We ran r2SCAN meta-GGA on Y5Si4 (No. 92) (remark: the magnetic order is undecided) and found that its net magnetic moment μ is 0.11 μ_B/atom.
When LiZn4P3 (R-3m) is calculated with HSE06 hybrid DFT, the calculated smallest direct band-gap energy E_g,dir is 1.82 eV and the calculated band gap with SOC is 1.13 eV.
When Rb2CoVS4 (No. 70) is calculated with r²SCAN+rVV10, the first-order pressure coefficient of the electronic gap is 6.5 meV/GPa, the calculated band gap volume deformation potential is -0.14 eV, the calculated change in the smallest direct energy gap per unit volumetric strain is 0.48 eV, the slope of ln(magnetic moment) vs. ln(volume) is 0.38 and the bulk modulus under hydrostatic loading is 22.2 GPa.
We ran r²SCAN+U+rVV10 on MnPuI6 (P-31m) and found that its E_f is -0.98 eV per atom.
When Fe5Ni4 (No. 139) (j: 1.1, double counting: fixed, bands: r2scan, kelvin: 600) is calculated with r²SCAN+DMFT at 600 K with J = 1.1 eV and a fixed double counting, paramagnetic, with an assumed rate for phonons, the electrical resistivity ρ of the paramagnetic phase at 600 K from DMFT is 112 μΩ·cm and the paramagnetic-state thermoelectric power at 600 K from dynamical mean-field theory is -1.4 μV K⁻¹.
We ran r2SCAN meta-GGA on a neutral Eu vacancy in EuHgSn (P63mc) (Eu-rich) and found that its formation enthalpy is 2.23 eV.
When Heusler alloy Ru2TiGe is calculated with PBE+D3, the atomic volume is 13.6 A^3/atom.
We ran r²SCAN+D3(BJ) on In3Ga5Se5S3 (No. 156) (biaxially strained by +1.5% in the (0001) plane) and found that its a-axis lattice constant is 3.847 Å, its cell parameter along the c axis is 32.00 Å, its density ρ is 4.794 g/cm^3, its mean nearest-neighbour distance is 2.489 Å, its shortest In–neighbor distance in the first coordination shell is 2.515 Å and its longest center-to-vertex distance in the In coordination polyhedron is 2.789 Å.
We ran r²SCAN+rVV10 on P63mc CdBr2(0001) [4H polytype] on F-43m InP(111)B and found that its interface separation energy is 0.243 J/m², its shortest interfacial contact distance is 3.29 Å and its interface dipole Δ is -0.364 eV.
When Na2MgSnSe4 (No. 5) is calculated with r²SCAN+rVV10, the atomic volume is 25.9 A^3/atom.
When BiMnFeCmO6 (P21) is calculated with r²SCAN+U, the magnetic moment on the manganese atom is 2.77 Bohr magnetons, the magnetic moment on the iron atom is 3.38 Bohr magnetons and the Cm magnetic moment is -6.38 Bohr magnetons.
We ran a learned potential on glassy germanium-arsenic-antimony-selenium (34 at.% Ge, 7 at.% As, 19 at.% Sb and 40 at.% Se) and found that its density ρ is 4.969 g/cm^3, its atomic density is 35.345 atoms/nm³ and its mean coordination number ⟨r⟩ is 3.064.
When Pb6Te5 (No. 12) is calculated with r²SCAN+rVV10, the atomic volume is 34.8 A^3/atom.
When CoNi2InB (P4/mmm) is calculated with r2SCAN meta-GGA, the real dielectric function ε_1(633 nm) is -1.8 and the imaginary part of the dielectric function at 633 nm is 14.
We ran r2SCAN meta-GGA on Sc3CoC4 (Immm) and found that its real dielectric function ε_1(633 nm) is 4.2 and its imaginary part of the dielectric function at 633 nm is 19.
When KLiPaS3 (No. 11) is calculated with HSE06 hybrid DFT, the calculated band gap is 2.10 eV.
When MnPt6Au (P4/mmm) is calculated with r2SCAN meta-GGA, the compression modulus is 231 GPa.
We ran r²SCAN+rVV10 on α-germanium selenide (No. 62) and found that its softest optical mode frequency at q = 0 (negative if unstable) is 34.32 cm-1.
We ran r²SCAN+rVV10 on Cs2BeI5 (No. 8) and found that its E_f is -1.11 eV per atom.
We ran r2SCAN meta-GGA on SrYAgS3 (No. 11) and found that its ν of the strongest IR band is 178 cm-1, its highest infrared intensity among the vibrational modes is 625 km/mol, its total integrated IR intensity is 2280 km/mol and its largest ω_LO among the polar modes is 308 cm-1.
We ran r²SCAN+rVV10 on HgCdS2 (No. 156) and found that its shear elastic modulus is 14 GPa and its modulus of elasticity is 40 GPa.
When Lu at the Sr position (Lu(Sr)) in strontium trisulfide (SrS3) (No. 41) (25% Lu substitution) is calculated with GGA-PBEsol (remark: doubtful: the moment doesn't fit the electron count, so bands are partly filled on this k-mesh), the calculated energy of the lowest unoccupied state relative to the highest occupied state is 0.000 eV.
When Cr3GaN (No. 11) is calculated with r2SCAN meta-GGA, the magnitude of C_Q(N) is 0.161 MHz and the maximum nitrogen nuclear quadrupole resonance (NQR) frequency is 0.148 MHz.
We ran r2SCAN meta-GGA on LiSiB6 (No. 64) and found that its stiffness matrix element C44 is 120 GPa, its stiffness matrix element C55 is 174 GPa and its stiffness matrix element C66 is 118 GPa.